PBE+D3(BJ) gives WVS2Se2 (P-3m1) (remark: another spin order may be lower) a net moment m per formula unit of 0.83 μ_B.